Calculated properties

formula, space group, method, volume of the unit cell (Z = 1) [Å³]
hexagonal TaRu3, "P-6m2, No. 187", r2SCAN meta-GGA, 58.52